Simulation summary

| Formula | Case | Functional | 1D u_rms(Al) at 0 K (r2SCAN+U) [Å] | 1D u_rms(Al) at 298 K (r2SCAN+U) [Å] |
|---|---|---|---|---|
| Al2MnO4 spinel | element: Al | harmonic phonons (r2SCAN+U, with PBEsol+U's Born charges) | 0.0426 | 0.06 |